Calculations on In3Sc5 [P6_3/mcm, hexagonal] with r2SCAN meta-GGA yield a L* of 74, an a* of 7, a CIELAB b* of 7 and a metric chroma C*ab of 10.
With r2SCAN meta-GGA, we obtain for Ga2IrY [Cmcm, orthorhombic] a L* of 78, an a* of -1, a CIELAB b* of 8 and a metric chroma C*ab of 8.